Computed values

r²SCAN + SOC gives Heusler GaRu2V (remark: The undoped crystal's own electrons and holes change the coefficient by 10 μV/K or more up to 10²¹ per cm³ at 300 K, up to 10²¹ at 600 K and up to 10²¹ at 900 K, and the second set's often at heavier doping and lower temperature too. Those values hang on the overlap, and on giving electrons and holes the same relaxation time. HSE06 gives these bands no gap) a σ/τ at zero doping and T = 300 K of 92 ×10¹⁸ per Ω m s, a σ/τ at zero doping and T = 600 K of 93 ×10¹⁸ per Ω m s and a σ/τ at zero doping and T = 900 K of 96 ×10¹⁸ per Ω m s. r2SCAN predicts that L12 TaRh3 (Pm-3m) has a phonon cutoff energy of 33 meV. r²SCAN + SOC gives Ba2Ag2F7 (C2/m) a local orbital moment on Ag with [−0.57 0 1] as the spin quantisation axis of 0.035 μB and an Ag orbital magnetic moment (spin quantization axis along b) of 0.045 μB. r²SCAN+rVV10 gives AgCl6INa2 (P1, No. 1) an E_hull of 70 meV/atom, a cohesive energy of 2.55 eV per atom, a density of 2.99 g/cm³ and a ΔEf with SOC of -1.071 eV per atom. BEEF-vdW predicts that CoIr2Ni3Pd2Si4 (Pmm2, No. 25) has a DOS within ~0.4 eV of EF of 0.559 states/eV per atom. r2SCAN gives CHfSnZr (P-6m2, No. 187) a compression modulus of 142 GPa. r2SCAN predicts that AsGaOSr (P63mc, No. 186) has a compression modulus of 65 GPa. r2SCAN gives aluminum tantalate (I41md, No. 109) a root-mean-square displacement of Al along one axis at 298 K of 0.062 Å, a root-mean-square displacement of Ta along one axis at 298 K of 0.056 Å and a root-mean-square displacement of O along one axis at 298 K of 0.066 Å. r²SCAN+U gives Br6NpPbTl (P-31c, No. 163) a magnitude of the Np spin magnetic moment with spin-orbit coupling of 3.65 μB and a total spin magnetic moment with spin-orbit coupling of 3.88 μB per formula unit. r²SCAN+rVV10 with HSE06 band edges predicts that a vacant Cu site in CuLa3Se7Si (P63, No. 173) (remark: further charges may be stable) has an E(0/−1) - E_VBM of 0.28 eV and an E_CBM - E(0/−1) of 2.00 eV. HSE06 gives Ba2BiCa2SbSe (I4mm, No. 107) an a-axis length of 5.388 Å, a c lattice constant of 18.20 Å, a density of 4.806 g/cm³ and an average nearest-neighbor distance of 3.085 Å. r²SCAN+rVV10, corrected for spin-orbit coupling predicts that Hg3Te4Tl2 (C2/c, No. 15) has an enthalpy of formation of -0.22 eV per atom. r2SCAN gives InZn2 (Fd-3m, No. 227) an unscreened free-electron (Drude) plasma energy of 10.92 eV, a ħω of the lowest plasmon of 11.67 eV, a quasi-static Q_LSPR (−ε1/ε2) at 633 nm of 5.6, a solar absorptance at zero transmittance of 5 %, a visible light transmission (VLT) through a 10 nm film of 14 % and an average interband ε₂ between 800 and 2500 nm of 79. r2SCAN predicts that Sr16Al24AsO48Se3 (F-43m) has a cell volume per atom of 17.6 Å³/atom. WC predicts that ordered PtNiGe0.5Si0.5 (P4mm, No. 99) has an enthalpy of formation of -0.51 eV per atom. r²SCAN+rVV10 predicts that Ba2S3Y (C2/m, No. 12) has an intraband plasma frequency of 3.33 eV, a Fermi-surface rms average of vF of 6.36 ×10⁵ m/s, an electrical resistivity times electron MFP of 28.9 ×10⁻¹⁶ Ω m², a smallest intraband plasma frequency of 3.23 eV, a largest intraband plasma frequency of 3.39 eV and a product of bulk resistivity and mean free path (ρ0λ) along the optimal axis of 28.1 ×10⁻¹⁶ Ω m². HSE06 gives the vacancy-Zn pair (Va_In–Zn_Ga) in IGZO (P2/m, No. 10) (an ordered alloy) (remark: the host may rearrange around Zn_Ga–v_In(-1); Zn_Ga–v_In can rearrange into a lower defect) an E(−1/−3) - E_VBM of 1.77 eV and an E_CBM - E(−1/−3) of 1.22 eV. r²SCAN + SOC gives valence-band holes in C6H2KN3O7 (P21/m, No. 11) a Seebeck coefficient α for a doping density of 1e+18/cm³ at 600 K of 726 uV/K, a Seebeck coefficient α for a doping density of 1e+19/cm³ at 600 K of 528 uV/K, a Seebeck coefficient α for a doping density of 1e+20/cm³ at 600 K of 330 uV/K and a Seebeck coefficient α for a doping density of 1e+21/cm³ at 600 K of 132 uV/K. r2SCAN predicts that CaPd8Pt4 (I4/mmm) has a Ca 3d contribution to N(EF) in states per eV per Ca atom of 0.096, a Pd 4d contribution to N(EF) in states per eV per Pd atom of 1.05 and a Pt 5d contribution to N(EF) in states per eV per Pt atom of 1.19. HSE06 gives an O substitutional on Cl in C11H16Cl3N5Pd (P-1, No. 2) an E(0/−1) - E_VBM of 2.32 eV and an E_CBM - E(0/−1) of 1.55 eV. r²SCAN+rVV10 predicts that the orthorhombic Sr2In2O5(100)/cubic Ge(110) interface has a shortest film–substrate distance of 1.79 Å. r²SCAN+U gives Ba4Mn3AmO12 (R-3m) an average Bader charge of Ba of 1.61 e, an average Bader charge of Mn of 1.95 e, an average Bader charge of Am of 2.32 e and an average Bader charge of O of -1.22 e. r2SCAN gives the (010) surface of TiBi2 (Fddd) (ending in Bi over Ti2Bi2) a surface formation energy of 0.72 J m-2. PBEsol+DMFT gives the (11-20) surface of Pt2NiAg (R-3m) (4.1 Å film) a largest screened d-shell local moment in the paramagnetic phase of 0.874 μB and a largest unscreened (instantaneous) d-shell local moment of 1.056 μB. HSE06 predicts that BiPaNpO6 (P3m1) (remark: the magnetic order is undecided) has a magnetic moment of 0.33 μB/atom. r²SCAN+rVV10 gives AsSr (P-62m, No. 189) (at 300 K) an intragrain lattice thermal conductivity along a for a grain size of 100 nm of 3.0 W m-1 K-1, a b-axis lattice thermal conductivity of a single 100 nm grain of 3.0 W m-1 K-1 and a phonon thermal conductivity in the c direction inside one 100 nm grain of 3.4 W m-1 K-1. r2SCAN gives CCrGaMn (P63mc, No. 186) a solar absorptance at zero transmittance of 46 %, a visible light transmission (VLT) through a 10 nm film of 22 %, a hyperbolic window width of 0.00 eV and an average interband ε₂ between 800 and 2500 nm of 36. r2SCAN predicts that Mg2Cu3Au4 (C2/m) has a cell volume per atom of 15.4 Å³/atom. r²SCAN+rVV10 gives In3AsSe3 (Pmn21) (at 300 K) a frequency at 50% cumulative lattice thermal conductivity for 100 nm grains of 43 1/cm and a frequency at 90% cumulative lattice thermal conductivity for 100 nm grains of 106 1/cm. r²SCAN+U shifted to the HSE06 gap gives Al19CrO30 (P1, No. 1) a direct absorption onset at α = 1 μm⁻¹ of 5.92 eV, a calculated absorption threshold measured from the band-gap energy of 0.21 eV, a direct absorption onset at α = 10 μm⁻¹ of 7.22 eV, an α at 589 nm (direct transitions only) of 0.00 per μm and a maximum theoretical PV efficiency for a 0.5-micrometer-thick absorber (direct absorption only) of 0.0 %. r2SCAN gives Ca2Pd3Si2 (C2/m, No. 12) a Ca-site Vzz of 2.04 ×10²¹ V/m², an electric field gradient asymmetry η at the calcium nucleus of 0.91, a magnitude of e²qQ/h at the Ca site of 2.02 MHz, a highest NQR transition frequency for Ca of 0.394 MHz, a Si-site Vzz of -1.25 ×10²¹ V/m² and an electric field gradient asymmetry η at the silicon nucleus of 0.37. r²SCAN+U gives CaNi7O12 (Im-3, No. 204) (remark: has imaginary modes) a maximum imaginary frequency in the phonon spectrum (given as negative) of -90 1/cm.